Calculated properties

compound  symmetry  system  theory  isomer shift against a source of ¹⁸⁹Ir (Os) [mm/s]
triclinic potassium osmium oxide (KOs2O8)  P-1, No. 2  189Os Mössbauer spectrum  r2SCAN+rVV10  -3.06